Simulation summary

## Sr2ScNbO6 in Fm-3m, on the lattice of Sr2AlNbO6
r2SCAN+D3(BJ)-ATM results
lowest optical phonon at the zone centre (negative if imaginary): -203.9 cm⁻¹
mean electronic relative permittivity: 4.505
long-wavelength refractive index (mean over directions): 2.123
birefringence (extraordinary less ordinary index): 0.000

## Hf5ZrO6 in P-6, +1.5% shear strain between [1-100] and [0001]
SevenNet-0 (machine-learned potential) results
lowest optical phonon at the zone centre (negative if imaginary): 81.87 cm⁻¹

## BiIn2SbTe6 in Pm, +1.5% biaxial strain in the (001) plane
rVV10 results
lowest optical phonon at the zone centre (negative if imaginary): 22.37 cm⁻¹

## orthorhombic CsPbBr3
r2SCAN results
lowest optical phonon at the zone centre (negative if imaginary): 19.14 cm⁻¹

## NiSi in Pmmn, +4.5% shear strain between [010] and [100]
LDA results
lowest optical phonon at the zone centre (negative if imaginary): 170.3 cm⁻¹

## Al4PAs2Sb in P-4m2
GFN1-xTB (tight binding) results
lowest optical phonon at the zone centre (negative if imaginary): -35.75 cm⁻¹

## Hg5Se4Te in R3m
Stillinger-Weber (force field) results
lowest optical phonon at the zone centre (negative if imaginary): 24.30 cm⁻¹

## Rb2TeO3 in P321, +0.75% biaxial strain in the (0001) plane
PBEsol results
lowest optical phonon at the zone centre (negative if imaginary): 56.15 cm⁻¹

## VRhTe in F-43m
PBEsol results
lowest optical phonon at the zone centre (negative if imaginary): 154.1 cm⁻¹

## CuCNSe in R3m
PBEsol results
lowest optical phonon at the zone centre (negative if imaginary): 121.8 cm⁻¹
mean electronic relative permittivity: 5.019
mean linear thermal expansion coefficient at 300 K: 8.202 10⁻⁶/K
thermal expansion coefficient across the c axis at 300 K: 15.80 10⁻⁶/K
thermal expansion coefficient along the c axis at 300 K: -6.998 10⁻⁶/K
mean Grüneisen parameter at 300 K: 0.584

## alpha-SrAl2O4
r2SCAN results
lowest optical phonon at the zone centre (negative if imaginary): 71.15 cm⁻¹
mean electronic relative permittivity: 2.754
long-wavelength refractive index (mean over directions): 1.659
measured: refractive index 1.663 (at 589 nm, greatest principal value)

## Zn5S2Se3 in R-3m
PBEsol results
lowest optical phonon at the zone centre (negative if imaginary): -66.75 cm⁻¹

## RbAuC2 in P4/mmm, -4.5% uniaxial strain along [001], other dimensions held
PBEsol results
lowest optical phonon at the zone centre (negative if imaginary): 32.52 cm⁻¹
mean electronic relative permittivity: 4.779
long-wavelength refractive index (mean over directions): 2.186

## TaNi2Sn in Fm-3m
PBEsol results
lowest optical phonon at the zone centre (negative if imaginary): 125.3 cm⁻¹

## MgNbRuNi in F-43m
LDA results
lowest optical phonon at the zone centre (negative if imaginary): 174.8 cm⁻¹

## CaAuZn2Si in I4mm, -2.4% uniaxial strain along [100]
r2SCAN results
lowest optical phonon at the zone centre (negative if imaginary): 89.04 cm⁻¹

## SbGaSSe2 in R3m
HSE06+D3 results
lowest optical phonon at the zone centre (negative if imaginary): 26.75 cm⁻¹

## Lu2NS in P6_3/mmc
PBEsol results
lowest optical phonon at the zone centre (negative if imaginary): 70.78 cm⁻¹
resistivity from phonons at 300 K (in the basal plane): 16.11 μΩ cm
resistivity from phonons at 300 K (along c): 114.3 μΩ cm
electron-phonon coupling constant λ: 0.349
electrons' mean free path at 300 K: 7.445 nm

## Co4PdPt3 in I4/mmm
EAM (force field) results
lowest optical phonon at the zone centre (negative if imaginary): 53.38 cm⁻¹

## HfSSe in P3m1
PET-OMat-S+D3(BJ) (machine-learned potential) results
lowest optical phonon at the zone centre (negative if imaginary): 17.90 cm⁻¹

## CaF2-type PtAl2, +1.2% uniaxial strain along [111]
MEAM (force field) results
lowest optical phonon at the zone centre (negative if imaginary): 325.9 cm⁻¹

## Mg2ScAu in P4mm
PET-OMat-S (machine-learned potential) results
lowest optical phonon at the zone centre (negative if imaginary): 108.9 cm⁻¹

## WPtRh in P4/nmm
r2SCAN results
lowest optical phonon at the zone centre (negative if imaginary): 44.57 cm⁻¹

## V2WGe2 in P4/mbm
PBEsol results
lowest optical phonon at the zone centre (negative if imaginary): 70.95 cm⁻¹

## SnS2 in R-3m
r2SCAN+D3(BJ) results
lowest optical phonon at the zone centre (negative if imaginary): 22.92 cm⁻¹

## InGa2Te2Se in Cm, +3% biaxial strain in the (001) plane
r2SCAN+D3(BJ) results
lowest optical phonon at the zone centre (negative if imaginary): 36.19 cm⁻¹

## Fr2LuAgBr6 in Fm-3m, -1.5% uniaxial strain along [110]
r2SCAN results
lowest optical phonon at the zone centre (negative if imaginary): 23.94 cm⁻¹
mean electronic relative permittivity: 3.447
long-wavelength refractive index (mean over directions): 1.857

## SbInSe2 in Cm
r2SCAN results
lowest optical phonon at the zone centre (negative if imaginary): 47.95 cm⁻¹

## Sc2Co2Al in Immm
MACE-MPA-0 (machine-learned potential) results
lowest optical phonon at the zone centre (negative if imaginary): 136.7 cm⁻¹

## NaMgBN2 in I-4m2
PET-OMAD-S (machine-learned potential) results
lowest optical phonon at the zone centre (negative if imaginary): 164.6 cm⁻¹
mean lattice thermal conductivity at 300 K: 7.389 W/(m K)
lattice thermal conductivity across the c axis at 300 K: 8.910 W/(m K)
lattice thermal conductivity along the c axis at 300 K: 4.346 W/(m K)
mean lattice thermal conductivity at 300 K with a single isotope of each element: 7.432 W/(m K)

## CuAgCdSnS4 in I-4
LDA results
lowest optical phonon at the zone centre (negative if imaginary): 44.66 cm⁻¹

## CdHgZn2S4 in P3m1
PET-OMAD-S+D3(BJ) (machine-learned potential) results
lowest optical phonon at the zone centre (negative if imaginary): 22.70 cm⁻¹
mean lattice thermal conductivity at 300 K: 1.900 W/(m K)
lattice thermal conductivity across the c axis at 300 K: 2.484 W/(m K)
lattice thermal conductivity along the c axis at 300 K: 0.732 W/(m K)
mean lattice thermal conductivity at 300 K with a single isotope of each element: 1.960 W/(m K)